DFT results

Task: estimate the DFT-r2SCAN result for ThCuSi (space group #187).
Answer: lightness in the CIE L*a*b* color space 76, CIELAB a* 1, yellowness (b*) -1 and C*ab 1

Q: What does DFT-r2SCAN give for Zr2TiPd4Sb4 (space group I-42m) (at 300 K)?
A: The median heat-carrier MFP is 100 nm, the median group speed of heat-conducting phonon modes is 2.3 km/s and the median τ of heat-carrying phonons is 36 ps.

Q: What does DFT-r2SCAN give for Hf₂CPo (space group #194)?
A: The shear elastic modulus is 87 GPa and the Young's modulus of elasticity is 215 GPa.

Task: estimate the HSE06, harmonic result for CrO₂ (space group #62).
Answer: O-projected mean phonon frequency ⟨ω⟩ from HSE06 494 cm^-1

Task: estimate the r²SCAN+U result for CsVF4 (space group P2/c) (remark: without LO-TO splitting).
Answer: top zone-centre optical mode 603 cm^-1

Task: estimate the DFT-r2SCAN result for CaMg₂ (space group #139).
Answer: partial DOS of Ca 3d states at EF per eV and Ca atom 0.61

Task: estimate the r²SCAN + spin-orbit coupling result for mobile electrons in Zn₂Si₂SbAs₃ (space group #5).
Answer: thermoelectric power (TEP) at 600 K with doping of 1e+18 per cubic centimetre -440 μV K⁻¹, thermoelectric power (TEP) at 600 K with doping of 1e+19 per cubic centimetre -270 μV K⁻¹, thermoelectric power (TEP) at 600 K with doping of 1e+20 per cubic centimetre -166 μV K⁻¹ and thermoelectric power (TEP) at 600 K with doping of 1e+21 per cubic centimetre -86 μV K⁻¹

Task: estimate the DFT-r2SCAN result for SrMnN₂ (space group #14) (T/K = 600).
Answer: median heat-carrier MFP 4.6 nm, median group speed of heat-conducting phonon modes 2.4 km/s and median τ of heat-carrying phonons 1.8 ps